DFT results

Compound  Symmetry  Theory  Sommerfeld coefficient [mJ/(mol K²)]
Co5Si  P4/mmm  PBEsol+DMFT  90.84